DFT results

Crystal	Symmetry	Theory	Remark	Result
C15 ZrCr2	Fd-3m	HSE06+D3	-	cell volume 414.5 Å³; number of atoms in the cell 24
BaYCuO₃	Pbcm	DFT (r2SCAN)	-	cell volume (Z = 8) 853.0 Å³
HfZr3CN2	Imm2	r²SCAN+SOC	-	cell volume (14 atoms) 196.6 Å³; volume per atom 14.04 Å³
ScRh₃As	I4mm	DFT (r2SCAN)	-	cell volume (Z = 2) 164.5 Å³; volume per atom 16.45 Å³
lanthanum yttrium oxide	P3m1	optB88-vdW	-	cell volume (Z = 1) 75.98 Å³; volume per atom 15.20 Å³
PtPd₂	Cmcm	SevenNet-l3i5 (machine-learned potential)	-	cell volume 185.8 Å³; number of formula units Z 4
Sr₂(VO)₃(SeO₃)₅	Pnma	RPBE	it relaxed far from the starting structure	cell volume (Z = 4) 1859 Å³
cubic chromium nitride	-	DFT (PBE)	-	cell volume 70.00 Å³; number of atoms in the cell 8
BaTlPb	P3m1	DFT (r2SCAN)	-	cell volume 112.0 Å³; number of atoms in the cell 3; volume per atom 37.33 Å³
TiVN₂	R-3m	DFT (r2SCAN)	-	cell volume (hexagonal axes) 111.4 Å³; number of atoms in the cell 12
Mg4La4Li3CdIn4	P-43m	r²SCAN+SOC	-	cell volume (Z = 1) 408.7 Å³
TiTaN2	P3m1	DFT (r2SCAN)	-	cell volume (4 atoms) 50.13 Å³